Computed values

MnVCo6In4 (space group C2/m) by SevenNet-0 (machine-learned potential) -> cell volume V 340.8 Å³, number of atoms in the cell 24, volume per atom 14.20 Å³
tetragonal Hf4Ru5In (space group P4/mmm, #123) by optB88-vdW -> cell volume V (Z = 1) 169.8 Å³
cubic Sr2FeCuO6 (space group Fm-3m, #225) by PET-OMat-S (machine-learned potential) -> cell volume V (40 atoms) 473.6 Å³, volume per atom 11.84 Å³
orthorhombic CsKAs3 (space group Fmmm, #69) by r2SCAN -> cell volume V 1457 Å³, number of formula units Z 8
trigonal V4Au2CN (space group P-3m1, #164) by r2SCAN -> cell volume V 98.16 Å³, number of atoms in the cell 8
cubic gallium monophosphide by optB88-vdW -> cell volume V (8 atoms) 170.3 Å³, volume per atom 21.29 Å³
tetragonal cobalt manganite (space group I41/amd, #141) by r2SCAN -> cell volume V 298.2 Å³, number of atoms in the cell 28, volume per atom 10.65 Å³
cubic magnesium fluorozirconate (space group Fm-3m, #225) by SCAN -> cell volume V (Z = 4) 497.0 Å³
monoclinic BaLaNbVO6 (space group C2/m, #12) by r2SCAN -> cell volume V 522.4 Å³, number of atoms in the cell 40
tetragonal MgTi2Zr (space group P4mm, #99) by PET-MAD-S 1.6 (machine-learned potential) -> cell volume V (4 atoms) 80.28 Å³, volume per atom 20.07 Å³
orthorhombic Ag2SnSe3 (space group Cmc21, #36) by r2SCAN -> cell volume V 670.1 Å³, number of formula units Z 4, volume per atom 27.92 Å³
orthorhombic ScGaAl (space group Pnma, #62) by PBEsol -> cell volume V (Z = 4) 212.1 Å³
cubic Ca3Mg (space group Fm-3m, #225) by PBE -> cell volume V 574.4 Å³, number of formula units Z 4
monoclinic Cd5ZnO6 (space group C2/m, #12) by r2SCAN -> cell volume V (24 atoms) 299.5 Å³
rhombohedral Cd3Hg2S4Te (space group R3m, #160) by HSE06 -> cell volume V (hexagonal axes, 30 atoms) 823.1 Å³
α-ditantalum carbide (space group P-3m1, #164) by HSE06 -> cell volume V 41.23 Å³, number of formula units Z 1
face-centered cubic nickel by LDA -> cell volume V 40.28 Å³, number of atoms in the cell 4
MnP-type molybdenum monoarsenide by r2SCAN+rVV10 -> cell volume V (Z = 4) 129.0 Å³, volume per atom 16.12 Å³
monoclinic KZrS2F (space group P21/m, #11) by r2SCAN -> cell volume V (10 atoms) 232.4 Å³, volume per atom 23.24 Å³
Ru5Rh (space group P-3m1) by WC -> cell volume V (Z = 2) 162.2 Å³
CuPt-ordered InGaP2 by PBE -> cell volume V (hexagonal axes) 283.5 Å³, number of atoms in the cell 12
rock-salt SrS (space group Fm-3m) by PET-MAD-S 1.6+D3(BJ) (machine-learned potential) -> cell volume V 217.7 Å³, number of formula units Z 4
rhombohedral Li2CaCdCl6 (space group R3, #146) by r2SCAN -> cell volume V (hexagonal axes, Z = 3) 676.5 Å³
Mn3CoH (space group P4/mmm) by r2SCAN -> cell volume V (5 atoms) 55.35 Å³